Computed values

compound  space group  method  result
MnCoPd2Ni6  C2  PBEsol  cell volume 230.7 Å³; number of formula units Z 2; volume per atom 11.54 Å³
BaCdO₂  R3̄m  PBEsol  volume of the conventional unit cell (hexagonal axes, Z = 3) 195.8 Å³
YMn₄P₂  P4₂/mnm  r2SCAN  volume of the conventional unit cell 204.1 Å³; number of atoms in the cell 14; volume per atom 14.58 Å³
MgY₂GeO₆  R3̄  r2SCAN+rVV10  conventional cell volume (hexagonal axes, 30 atoms) 324.8 Å³
SrZn₂Bi₂  Fmmm  r2SCAN+rVV10  unit cell volume 536.8 Å³; number of atoms in the cell 20
LaTi2PdAu  I4mm  MACE-MPA-0 (machine-learned potential)  volume of the unit cell 217.1 Å³; number of atoms in the cell 10
CSi₅  P3m1  LDA  unit cell volume 96.88 Å³; number of atoms in the cell 6; volume per atom 16.15 Å³
V2TaC2  C2/c  r2SCAN+SOC  cell volume 222.4 Å³; number of atoms in the cell 20